Crystal  Space group  System  Theory  Result
CuInTiS4  Imma  -  HSE06+SOC  S (undoped, τ ∝ 1/DOS, 300 K) -233 μV K⁻¹; S (undoped, τ ∝ 1/DOS, 600 K) -230 μV K⁻¹; S (undoped, τ ∝ 1/DOS, 900 K) -199 μV K⁻¹
SnPt3Se8  C2/m  -  rev-vdW-DF2  ΔH_f -0.36 eV/atom
trigonal intermetallic Sc3Ir2  P-3m1  -  r²SCAN  plasma frequency 3.78 eV; v_F,rms 3.96 ×10⁵ m/s; λ × ρ_0 14.9 ×10⁻¹⁶ Ω m²; smallest principal plasma frequency 3.26 eV; ħω_p (max) 4.65 eV; product of resistivity and electron mean free path along the most favourable axis 9.86 ×10⁻¹⁶ Ω m²
Ca3AsN  Pnma  C on N's site  r2SCAN with HSE06 band edges  E(0/1-) - E_VBM 0.91 eV; E_CBM - E(0/1-) 0.79 eV